Calculated properties

- Sr4Zn3Si [Pmm2]: r²SCAN bare intraband plasma frequency ħω_p 2.69 eV, minimum Drude plasma frequency over polarization directions 1.29 eV, lowest bulk plasmon energy 10.27 eV, −Re(ε)/Im(ε) at a wavelength of 633 nm 0.48, solar absorptance at zero transmittance 44 %, visible transmittance T<sub>vis</sub> at a film thickness of 10 nm 48 %